cubic NiRuBe2 (space group Fm-3m, no. 225), spin-orbit: if heavy
functional: isotropic Eliashberg theory in r2SCAN
superconducting temperature by isotropic Eliashberg theory in r2SCAN, with any correction for spin-orbit coupling: 1.3 K

Li5Ba3Cd2 (space group P4/mbm)
functional: isotropic Eliashberg theory in r2SCAN
superconducting temperature by isotropic Eliashberg theory in r2SCAN, with any correction for spin-orbit coupling: 0.8 K